ScCo$_{2}$NiC (P4/mmm, No. 123) by DFT-r2SCAN → lattice constant a 3.760 Å, lattice constant c 3.881 Å, density 7.067 g/cm³, mean distance to the nearest neighbour 2.048 Å, mean distance from Sc to its 12 nearest neighbours 2.688 Å